chalcopyrite InAgSe2, In interstitial (In_i) | r2SCAN+rVV10 with HSE06 band edges (remark: further charges may be stable) | (+/0) defect level above the top of the valence band: 0.92 eV | (+/0) defect level below the bottom of the conduction band: 0.01 eV